r²SCAN gives Sb2S2Se (Immm) an enthalpy of formation of -0.20 eV/atom.
r2SCAN+rVV10 predicts that MgAl2Te4 (R-3m) has an enthalpy of formation of -0.66 eV/atom.